Computed values

HfGeTe [P4/nmm] | r²SCAN+D4 | cell volume V (6 atoms): 139.3 Å³ | volume per atom: 23.21 Å³
Li₃Cu₅ [#156] | DFT-PBE | cell volume V (Z = 1): 103.4 Å³
TiAlO₃ [#161] | DFT-PBEsol | cell volume V (hexagonal axes, Z = 6): 283.9 Å³
La₂AgSi [#225] | DFT-HSE06 | cell volume V: 424.8 Å³ | number of atoms in the cell: 16
ScPdCu₂Ni₂ [#44] | DFT-r2SCAN | cell volume V (Z = 2): 156.1 Å³
ordered BaLaSb₀.₅As₀.₅ [#63] | r²SCAN+SOC | cell volume V (24 atoms): 870.5 Å³
BeSiAsP [#24] | DFT-r2SCAN | cell volume V (Z = 4): 284.6 Å³
ordered Rb₀.₅K₀.₅Cu₂Si [#156] | DFT-r2SCAN | cell volume V (8 atoms): 188.2 Å³
GdZnTl [P63/mmc] | r²SCAN+D3(BJ)-ATM | cell volume V (6 atoms): 137.3 Å³ | volume per atom: 22.89 Å³
RbBaBi [#189] | r²SCAN+rVV10 | cell volume V (9 atoms): 415.0 Å³
BOBr [#76] | DFT-r2SCAN | cell volume V: 280.4 Å³ | number of formula units Z: 4 | volume per atom: 23.37 Å³
Rb₂PtS₂ [#71] | MACE-MPA-0+D3(BJ) (machine-learned potential) | cell volume V: 256.4 Å³ | number of formula units Z: 2